HfTe (space group P4/nmm) by r2SCAN+rVV10 → volume of the unit cell (Z = 2) 99.00 Å³
Ni5PdAgBi (space group Amm2) by HSE (remark: doubtful: the cell isn't fully relaxed) → volume of the unit cell 227.6 Å³, number of formula units Z 2, volume per atom 14.22 Å³